DFT results

Compound, Space group, Method, Result
IrCu2, C2/m, PBEsol, unit-cell volume (12 atoms) 148.8 Å³
cubic Ag3Li, #221, r2SCAN, unit-cell volume (4 atoms) 66.12 Å³
cubic strontium titanate, #221, PBEsol, unit-cell volume (Z = 1) 58.97 Å³; volume per atom 11.79 Å³
cubic Mg3Sb, #221, r2SCAN, unit-cell volume (Z = 1) 89.39 Å³
HfTi3S8, R-3m, PBEsol, "unit-cell volume (hexagonal axes, 36 atoms) 700.6 Å³"
orthorhombic TiAuAgCs2S4, #21, rSCAN, unit-cell volume (Z = 2) 501.5 Å³
rhombohedral ordered Mg0.5Zn0.5O, #166, rev-vdW-DF2, unit-cell volume (hexagonal axes) 279.9 Å³; number of atoms in the cell 24
monoclinic AlRu2Co2Ti3, #12, r2SCAN, unit-cell volume 216.4 Å³; number of formula units Z 2